rhombohedral Ge2SeTe (R3m); DFT (LDA); lowest ω_opt(Γ) (< 0 if imaginary): 62.77 cm^-1
trigonal dihafnium nitride (P-3m1); MACE-MPA-0 (machine-learned potential); lowest ω_opt(Γ) (< 0 if imaginary): 107.3 cm^-1
cubic Hf2RuAu (Fm-3m), on the lattice of Hf2RuCu; DFT-PBEsol; lowest ω_opt(Γ) (< 0 if imaginary): 96.20 cm^-1
trigonal InAl5AsSb5 (P3m1); PET-OMat-S+D3(BJ) (machine-learned potential); lowest ω_opt(Γ) (< 0 if imaginary): 29.64 cm^-1
rhombohedral LuMoN2 (R-3m); PET-OMAD-S (machine-learned potential); lowest ω_opt(Γ) (< 0 if imaginary): 135.9 cm^-1
inverse perovskite Sc3InN, -1.2% uniaxial strain along [110]; DFT-HSE06; lowest ω_opt(Γ) (< 0 if imaginary): 155.0 cm^-1
monoclinic CaSnBr4 (C2/m); DFT (LDA); lowest ω_opt(Γ) (< 0 if imaginary): 31.73 cm^-1
rhombohedral KB2NbO6 (R-3); DFT-PBEsol; lowest ω_opt(Γ) (< 0 if imaginary): 109.8 cm^-1; average ε_∞: 3.672; orientationally averaged refractive index in the long-wavelength limit: 1.916; signed birefringence (n_ε − n_ω): -0.373
monoclinic PtTeI2 (P21/m); rVV10; lowest ω_opt(Γ) (< 0 if imaginary): 36.63 cm^-1
orthorhombic MgY2O4 (Cmcm); MACE-MPA-0 (machine-learned potential); lowest ω_opt(Γ) (< 0 if imaginary): -92.40 cm^-1
trigonal Ni2CuAl3 (P-3m1); DFT-r2SCAN; lowest ω_opt(Γ) (< 0 if imaginary): 127.4 cm^-1
RbB2NbO6 (R-3); DFT-r2SCAN; lowest ω_opt(Γ) (< 0 if imaginary): 46.72 cm^-1; average ε_∞: 3.429; orientationally averaged refractive index in the long-wavelength limit: 1.852; signed birefringence (n_ε − n_ω): -0.316; vs measured: RbB2NbO6 (phase not stated): refractive index = 1.802 (at 589 nm, greatest principal value)
orthorhombic Cd4HgS4Te (Imm2), -2% biaxial strain in the (001) plane; PET-OMat-S (machine-learned potential); lowest ω_opt(Γ) (< 0 if imaginary): 26.35 cm^-1
rhombohedral SrMgCuGa (R3m); MACE-MPA-0 (machine-learned potential); lowest ω_opt(Γ) (< 0 if imaginary): 67.69 cm^-1
rhombohedral Ca2Rh3Cu (R-3m); DFT-PBEsol; lowest ω_opt(Γ) (< 0 if imaginary): 100.3 cm^-1
rhombohedral Li2MoBr6 (R-3); r2SCAN+rVV10; lowest ω_opt(Γ) (< 0 if imaginary): 63.61 cm^-1
trigonal HfMoS3Te (P3m1); HSE06+D3(BJ); lowest ω_opt(Γ) (< 0 if imaginary): 30.40 cm^-1
monoclinic CaGe3S4 (Pm); rVV10; lowest ω_opt(Γ) (< 0 if imaginary): 35.31 cm^-1
tetragonal Na2AgAsO4 (I-4); DFT-PBEsol; lowest ω_opt(Γ) (< 0 if imaginary): -38.17 cm^-1; average ε_∞: 3.404; orientationally averaged refractive index in the long-wavelength limit: 1.845; signed birefringence (n_ε − n_ω): -0.049
tetragonal MgAg2SnSe4 (I-42m), +1% biaxial strain in the (100) plane; DFT-PBEsol; lowest ω_opt(Γ) (< 0 if imaginary): 30.57 cm^-1
HgHfN2 (P3m1); vdW-DF-C09; lowest ω_opt(Γ) (< 0 if imaginary): -37.36 cm^-1
orthorhombic Sc3InBN5 (Imm2); DFT-PBEsol; lowest ω_opt(Γ) (< 0 if imaginary): -698.0 cm^-1
hexagonal NbPdS2 (P-6m2); DFT-HSE06; lowest ω_opt(Γ) (< 0 if imaginary): 98.56 cm^-1
AlBP2 (R3m), -1% uniaxial strain along [0001]; DFT-r2SCAN; lowest ω_opt(Γ) (< 0 if imaginary): 142.7 cm^-1; Tr(κ_L)/3 at 300 K: 61.03 W m⁻¹ K⁻¹; lattice thermal conductivity κ_⊥ (normal to c) at 300 K: 59.70 W m⁻¹ K⁻¹; c-axis component of the lattice thermal conductivity tensor at 300 K: 63.68 W m⁻¹ K⁻¹; average κ_L at 300 K (isotopically pure): 61.83 W m⁻¹ K⁻¹